DFT results

| Formula | Symmetry | experiment | Functional | Result |
|---|---|---|---|---|
| HfPt₅As | P4/mmm | - | DFT (r2SCAN) | energy above the hull (EAH) 30 meV/atom; E_coh 6.15 eV atom⁻¹; electronic density of states at the Fermi level N(E_F) 0.36 per eV per atom; unenhanced Sommerfeld coefficient γ 5.95 mJ/(mol K²); ρ 17.63 g/cm³; ΔH_f (incl. SOC) -0.732 eV atom⁻¹ |
| ThSi2-type gadolinium disilicide (GdSi2) | - | density = 6.19 g/cm³ (tetragonal, theoretical density) | DFT (r2SCAN) | energy above the hull (EAH) 41 meV/atom; E_coh 5.03 eV atom⁻¹; electronic density of states at the Fermi level N(E_F) 0.46 per eV per atom; unenhanced Sommerfeld coefficient γ 3.27 mJ/(mol K²); ρ 6.08 g/cm³ |
| Sc₆IrZn₅ | Cmmm | - | DFT (r2SCAN) | energy above the hull (EAH) 0.0 meV/atom; E_coh 3.77 eV atom⁻¹; electronic density of states at the Fermi level N(E_F) 0.56 per eV per atom; unenhanced Sommerfeld coefficient γ 15.7 mJ/(mol K²); ρ 6.04 g/cm³; ΔH_f (incl. SOC) -0.549 eV atom⁻¹ |
| CaCu4Si2 | Cmmm | - | DFT (r2SCAN) | energy above the hull (EAH) 32 meV/atom; E_coh 4.13 eV atom⁻¹; electronic density of states at the Fermi level N(E_F) 0.32 per eV per atom; unenhanced Sommerfeld coefficient γ 5.32 mJ/(mol K²); ρ 5.63 g/cm³ |